DFT results

monoclinic Zn3In3AsP2Te3 (Cm, #8); hybrid DFT (HSE06); theoretical energy band gap: 1.15 eV
triclinic AgPdF6 (P-1, #2); hybrid DFT (HSE06); theoretical energy band gap: 2.33 eV
NbIrSn (F-43m); hybrid DFT (HSE06); theoretical energy band gap: 1.29 eV
antiperovskite rubidium auride oxide; hybrid DFT (HSE06); theoretical energy band gap: 0.99 eV
K2BaNpO5 (Immm); hybrid DFT (HSE06); theoretical energy band gap: 4.06 eV
trigonal ordered Ta0.5Nb0.5S1.75Se0.25 (P3m1, #156); hybrid DFT (HSE06); theoretical energy band gap: 0.00 eV
cubic ZrRuZn4 (F-43m, #216); DFT (r2SCAN); theoretical energy band gap: 0.28 eV
trigonal CsPa(AsO4)2 (P-3m1, #164); hybrid DFT (HSE06); theoretical energy band gap: 4.71 eV